Simulation summary

According to RPBE, trigonal hafnium zirconium titanium nitride (HfZrTiN3) (P3m1) has a unit-cell volume (6 atoms) of 68.28 Å³.

According to PBEsol, cubic titanium ruthenium antimonide (Ti16Ru15Sb) (Fm-3m) has a unit-cell volume of 1839 Å³ and a number of formula units Z of 4.

At the PBEsol level, InBr2I (P63/mmc) shows a unit-cell volume (8 atoms) of 362.4 Å³ and a volume per atom of 45.30 Å³.

According to PET-MAD-S 1.6 (machine-learned potential), orthorhombic Zr2Si (dizirconium silicide) (Pnma) has a unit-cell volume of 239.2 Å³, a number of formula units Z of 4 and a volume per atom of 19.93 Å³.

At the r²SCAN+rVV10 level, orthorhombic HfLi2Cs2Po4 (C222) shows a unit-cell volume (Z = 2) of 705.1 Å³.

According to r2SCAN, rhombohedral Pt-Ag-Ga compound PtAg3Ga4 (R3) has a unit-cell volume (hexagonal axes, 24 atoms) of 394.4 Å³.

At the r2SCAN level, hexagonal Re5CN2 (P6_3/mmc) shows a unit-cell volume of 176.6 Å³ and a number of atoms in the cell of 16.

According to r²SCAN+rVV10, rhombohedral cobalt iron selenide (CoFeSe3) (R3c) has a unit-cell volume (hexagonal axes, Z = 6) of 500.7 Å³.

At the PET-OMat-S+D3(BJ) (machine-learned potential) level, tetragonal WS3 (tungsten trisulphide) (P4/nmm) shows a unit-cell volume of 221.4 Å³ and a number of atoms in the cell of 8.

At the HSEsol level, MgAl (Pm-3m) shows a unit-cell volume of 37.86 Å³, a number of atoms in the cell of 2 and a volume per atom of 18.93 Å³.

At the LDA level, monoclinic Sn4Sr2TeS5 (C2) shows a unit-cell volume of 620.3 Å³ and a number of atoms in the cell of 24.

According to r²SCAN+D4, ZnGeClF3 (Pmn21) has a unit-cell volume (12 atoms) of 225.7 Å³ and a volume per atom of 18.81 Å³.

According to r2SCAN, tetragonal AuSbSn (P4/nmm) has a unit-cell volume of 149.8 Å³ and a number of formula units Z of 2.

According to PET-MAD-S 1.6 (machine-learned potential), tetragonal Ga3AgAs2Se2 (P-4m2) has a unit-cell volume of 191.3 Å³ and a number of formula units Z of 1.

According to PBE0, monoclinic thorium hafnium oxide (ThHf2O6) (C2/m) has a unit-cell volume (18 atoms) of 261.4 Å³.

According to r2SCAN, orthorhombic zirconium niobium carbide (ZrNb2C2) (Immm) has a unit-cell volume (10 atoms) of 141.6 Å³.